Computed values

At the r2SCAN meta-GGA level, Ti3Ga (space group Pmmn) shows a unit-cell volume (Z = 2) of 129.8 Å³. According to PBE+U, Li2Ni2TiO5 (space group C2) has a unit-cell volume (Z = 4) of 362.4 Å³.